β-As<sub>2</sub>Co<sub>2</sub>O<sub>7</sub>; DFT (HSE06); HSE06 starting-point band gap for G0W0: 3.82 eV
NiO<sub>3</sub>Te [Pnma]; DFT (HSE06); HSE06 starting-point band gap for G0W0: 3.82 eV